Calculations on ThRuPN (P4/nmm) with PET-MAD, quasi-harmonic to first order, at constant pressure (on a structure that the potential relaxed and DFT didn't) yield a heat capacity at constant pressure at 300 K by a learned potential of 86.0 J/(mol K).
Calculations on Lu2CoCuB8 (Amm2) with PET-OMat, quasi-harmonic to first order, at constant pressure, on a structure that the potential relaxed and DFT didn't yield a heat capacity at constant pressure at 300 K by a learned potential of 205 J/(mol K).
With a learned potential, quasi-harmonic to first order, at constant pressure, on a structure that the potential relaxed and DFT didn't, we obtain for LuIr2In (Fm-3m) a heat capacity at constant pressure at 300 K by a learned potential of 97.6 J/(mol K).
Calculations on Pr2MgPd4Ag2 (C2/m) with a learned potential, quasi-harmonic to first order, at constant pressure, on a structure that the potential relaxed and DFT didn't yield a heat capacity at constant pressure at 300 K by a learned potential of 223.2 J/(mol K).